## ScTaCoSi2 in C2/m
r2SCAN results
unit cell volume: 293.9 Å³
number of formula units Z: 4

## TlPmCdCl6 in No. 163
r2SCAN+rVV10 results
unit cell volume (Z = 2): 557.5 Å³
volume per atom: 30.97 Å³

## MgCa2S3 in No. 71
PET-OMAD-S (machine-learned potential) results
unit cell volume: 248.5 Å³
number of atoms in the cell: 12

## InGa5Te4S2 in No. 8
MACE-MPA-0+D3(BJ) (machine-learned potential) results
unit cell volume (24 atoms): 665.9 Å³
volume per atom: 27.75 Å³

## Sc6PdP2Se3 in No. 12
r2SCAN results
unit cell volume (Z = 2): 475.9 Å³
volume per atom: 19.83 Å³

## Ta3Nb3Mo2 in No. 166
HSE12+SOC results
unit cell volume (hexagonal axes): 413.2 Å³
number of formula units Z: 3

## Tl2Mn2O7 in Fd-3m
r2SCAN+U results
unit cell volume: 975.9 Å³
number of atoms in the cell: 88

## ZrAuCu4 in No. 216
OFR2 results
unit cell volume: 326.8 Å³
number of atoms in the cell: 24